## BaTl3Cl5 (P4/nmm, #129)
r2SCAN+rVV10 results
magnetic moment per formula unit: 0.00 μB